Measurements on SnTe (Fm-3m) find a formation enthalpy of -60.7 kJ/mol, or -0.315 eV/atom (298 K). HSEsol gives rocksalt tin telluride an E_form of -0.28 eV/atom.